Simulation summary

K<sub>3</sub>Fe<sub>2</sub>Se<sub>4</sub> (potassium iron selenide) (Pnma, #62) | r2SCAN+rVV10 | net magnetization: 0.00 μ_B/atom
intermetallic ZrVAl<sub>6</sub> (P4/mmm, #123) | r²SCAN | net magnetization: 0.02 μ_B/atom
SSbU (I4/mmm, #139) | DFT-LDA | net magnetization: 0.84 μ_B/atom
intermetallic ScCo<sub>5</sub>Al<sub>4</sub> (P4/mmm, #123) | r²SCAN | net magnetization: 0.00 μ_B/atom
intermetallic ZrVZn<sub>4</sub> (F-43m, #216) | r²SCAN | net magnetization: 0.47 μ_B/atom
Ti4CrWAl4 (P4/m) | GGA-PBEsol | net magnetization: 0.27 μ_B/atom
Nd<sub>3</sub>Ni<sub>13</sub>B<sub>2</sub> (neodymium nickel boride) (P6/mmm, #191) | r²SCAN (remark: in its own antiferromagnetic order; 4f moments left out) | net magnetization: 0.00 μ_B/atom [observed: Nd3Ni13B2 (phase not stated): saturation moment per atom = 0.381 μB (4.2 K, at 9 T)]
AgCu5F12 (P-1) | r²SCAN | net magnetization: 0.00 μ_B/atom